Within r2SCAN+rVV10, wurtzite zinc telluride [P6₃mc] is found to have a hydrostatic piezoelectric strain constant of 0.7 pC/N, a lowest principal piezoelectric d coefficient (E ∥ polar axis) of -0.2 pC/N, a max. piezoelectric shear coefficient d_shear of 0.9 pC/N and a maximum thickness-shear mode (TSM) coupling k² of 0.0 %.
In1 Mg2 N4 P1 [Pmn2₁] was studied in r2SCAN meta-GGA, where its hydrostatic piezoelectric strain constant equals 0.1 pC/N, its lowest principal piezoelectric d coefficient (E ∥ polar axis) equals -3.26 pC/N, its max. piezoelectric shear coefficient d_shear equals 8.4 pC/N and its maximum thickness-shear mode (TSM) coupling k² equals 7.4 %.
cubic gallium(III) arsenide was studied in r2SCAN meta-GGA, where its hydrostatic piezoelectric strain constant equals 0.0 pC/N, its max. piezoelectric shear coefficient d_shear equals 4.0 pC/N, its maximum thickness-shear mode (TSM) coupling k² equals 0.8 % and its piezoelectric sensing figure of merit of a clamped film equals 2.01 GV/m.
silicon dioxide [Fdd2] was studied in r2SCAN meta-GGA, where its hydrostatic piezoelectric strain constant equals 0.8 pC/N, its lowest principal piezoelectric d coefficient (E ∥ polar axis) equals -0.5 pC/N, its max. piezoelectric shear coefficient d_shear equals 3.9 pC/N and its maximum thickness-shear mode (TSM) coupling k² equals 1.5 %.